DFT results

Task: estimate the DFT (r2SCAN) result for AgAlF5(110) surface (C2/c) (remark: perhaps lowered by a distortion).
Answer: specific surface energy 0.55 J m-2

Task: estimate the DFT (r2SCAN) result for AgZnGaS3 (Cm).
Answer: axial thermal expansivity (1/a)(da/dT) at 300 K 7.9 ppm/°C, α_b (300 K) 5.8 ppm/°C and c-axis CTE at 300 K 10.1 ppm/°C